First-principles data

Task: estimate the r²SCAN result for the La-Ni-Pt-Sn compound LaNiPtSn$_{2}$ (space group P2$_{1}$/m, monoclinic).
Answer: mean Bader effective charge Q$_{B}$ of La 1.60 e, mean Bader effective charge Q$_{B}$ of Ni -0.56 e, mean Bader effective charge Q$_{B}$ of Pt -1.51 e and mean Bader effective charge Q$_{B}$ of Sn 0.24 e

Q: What does r²SCAN give for the Mn-Ag-Au compound MnAg$_{2}$Au (space group I$\bar{4}$m2, tetragonal)?
A: The mean Bader effective charge Q$_{B}$ of Mn is 0.93 e, the mean Bader effective charge Q$_{B}$ of Ag is -0.11 e and the mean Bader effective charge Q$_{B}$ of Au is -0.72 e.

Q: What does r²SCAN give for the Sc-Zr-Rh compound ScZrRh (space group Cmcm, orthorhombic)?
A: The mean Bader effective charge Q$_{B}$ of Sc is 1.50 e, the mean Bader effective charge Q$_{B}$ of Zr is 0.45 e and the mean Bader effective charge Q$_{B}$ of Rh is -1.95 e.

Task: estimate the r²SCAN+rVV10 result for Si$_{2}$O$_{5}$H$_{2}$ (space group C2, monoclinic).
Answer: mean Bader effective charge Q$_{B}$ of H 0.67 e, mean Bader effective charge Q$_{B}$ of Si 3.36 e and mean Bader effective charge Q$_{B}$ of O -1.61 e

Task: estimate the r²SCAN result for the Sc-Pt-Sn compound Sc$_{2}$Pt$_{2}$Sn (space group C2/c, monoclinic).
Answer: mean Bader effective charge Q$_{B}$ of Sc 1.63 e, mean Bader effective charge Q$_{B}$ of Pt -1.53 e and mean Bader effective charge Q$_{B}$ of Sn -0.20 e

Task: estimate the r²SCAN+rVV10 result for C15H12Au2Cl6N4 (space group P-1).
Answer: mean Bader effective charge Q$_{B}$ of Au 0.91 e, mean Bader effective charge Q$_{B}$ of C 0.16 e, mean Bader effective charge Q$_{B}$ of N -0.81 e, mean Bader effective charge Q$_{B}$ of H 0.12 e and mean Bader effective charge Q$_{B}$ of Cl -0.41 e

Q: What does r²SCAN give for the Zr-Ni-Ru-Ga compound Zr$_{3}$NiRu$_{2}$Ga$_{3}$ (space group P$\bar{6}$2m, hexagonal)?
A: The mean Bader effective charge Q$_{B}$ of Zr is 1.55 e, the mean Bader effective charge Q$_{B}$ of Ni is -0.91 e, the mean Bader effective charge Q$_{B}$ of Ru is -1.57 e and the mean Bader effective charge Q$_{B}$ of Ga is -0.20 e.

Task: estimate the r²SCAN result for calcium zirconium phosphide (CaZrP$_{2}$) (space group R$\bar{3}$m, rhombohedral).
Answer: mean Bader effective charge Q$_{B}$ of Ca 1.42 e, mean Bader effective charge Q$_{B}$ of Zr 1.93 e and mean Bader effective charge Q$_{B}$ of P -1.67 e